Simulation summary

## monoclinic ZnCdMg2O4 [Pm]
MACE-MPA-0+D3(BJ) (machine-learned potential) results
lowest optical phonon at the zone centre (negative if imaginary): 70.63 cm⁻¹

## trigonal MoKCsBr6 [P312]
r2SCAN + spin-orbit coupling results
orbital moments (spins along [1 −1 0], Mo): -0.138 μB

## tetragonal Ti8CN4 [P-4m2]
r2SCAN results
states at the Fermi level per eV per atom of its element (Ti 3d): 0.83
states at the Fermi level per eV per atom of its element (C 2p): 0.17
states at the Fermi level per eV per atom of its element (N 2p): 0.068

## cubic Cu7YO12(110) slab [Im-3], terminated by a half layer of O, with O beneath, from the bulk band edges
r2SCAN results
surface ionization energy: 6.22 eV